Calculations on Y4Cu3Ga (Pmm2) with DFT (r2SCAN) yield a cell volume per atom of 22 A^3/atom.
With DFT (r2SCAN), we obtain for Ta4CoRh5 intermetallic (P-1) a Co spin moment magnitude (with SOC) of 1.18 μB.
Calculations on D1a WNi4 with PBEsol+DMFT yield a largest long-lived d-shell local moment in the paramagnetic state of 0.095 μB, a largest unscreened (instantaneous) d-shell local moment of 1.043 μB and an effective mass enhancement of 1.373.
Calculations on TiSbS4 (P2/m) with r2SCAN+rVV10 yield an elastic modulus c11 of 153 GPa, an elastic modulus c12 of 36.6 GPa, an elastic modulus c13 of 12.4 GPa, an elastic modulus c22 of 127 GPa, an elastic modulus c23 of 9.0 GPa and an elastic modulus c33 of 31.1 GPa.
With DFT (r2SCAN), we obtain for Ti4HgCdN2 (titanium mercury cadmium nitride) (P-6m2) an electronic density of states N(EF) with SO coupling of 0.48 per eV per atom.
With PET-OMAD-S (machine-learned potential), we obtain for Cd4S2SeTe (P-4m2) a bulk modulus B of 52 GPa.
Calculations on holes in Cu2O (Fd-3m) with HSE06 + SOC yield a Seebeck coefficient at 600 K and a carrier concentration of 1e+18 cm⁻³ of 663 μV/K, a Seebeck coefficient at 600 K and a carrier concentration of 1e+19 cm⁻³ of 466 μV/K, a Seebeck coefficient at 600 K and a carrier concentration of 1e+20 cm⁻³ of 278 μV/K and a Seebeck coefficient at 600 K and a carrier concentration of 1e+21 cm⁻³ of 139 μV/K.
Calculations on Ti2Ru5GeB2 (P4/mbm) with DFT (r2SCAN) yield a titanium electric field gradient (Vzz) of 2.09 ×10²¹ V/m², a ηQ(Ti) of 0.79, a size of the Ti NMR quadrupolar coupling CQ of 12.5 MHz, a highest NQR transition frequency for Ti of 2.49 MHz, a germanium electric field gradient (Vzz) of 6.94 ×10²¹ V/m² and a ηQ(Ge) of 0.00.